First-principles data

HSE06 gives Ca2CuGa3Al4 (P-4m2, No. 115) a V/N of 20 Å3/atom.

r2SCAN predicts that half-Heusler HfRhSb (F-43m, No. 216) has a V/N of 20 Å3/atom.

PBEsol gives Ca3V2O7 (I4/mmm, No. 139) (remark: doubtful) a V/N of 11 Å3/atom.

r2SCAN predicts that Ga4Al3Sb2As5 (R3m, No. 160) has a V/N of 25 Å3/atom.

r2SCAN gives Ca2CuGe3 (P6/mmm, No. 191) a V/N of 21 Å3/atom.

LDA gives AlGa2N3 (P-3m1, No. 164) a V/N of 15 Å3/atom.

r2SCAN predicts that TaAs3 (C2/m, No. 12) has a V/N of 19 Å3/atom.

r2SCAN predicts that Pt2Cu4Al9 (P-3m1, No. 164) has a V/N of 15 Å3/atom.